Simulation summary

Calculations on K₄BN₂Cl [#12] with r²SCAN yield a unit-cell volume (Z = 2) of 333.9 Å³ and a volume per atom of 20.87 Å³.